DFT results

1. MgCdSn2As4 (space group I-4), Mg vacancy, in the growth that favours it most: r2SCAN+rVV10 with HSE06 band edges formation energy (charge +1, Fermi level at VBM) 1.71 eV, formation energy (charge -2, Fermi level at VBM) 2.65 eV
2. Sb₂Te₃ monolayer in contact with TaN(110): r2SCAN+rVV10 with HSE06 band edges (remark: the sheet didn't stay whole; this method failed a lab check: a barrier's change between two contacts, against spectra) n-type Schottky barrier height 0.076 eV, p-type Schottky barrier height 0.658 eV